Computed values

r2SCAN+rVV10 run on AgFe2GaTe4 in I-42m finished: total spin moment = 0.00 μB per formula unit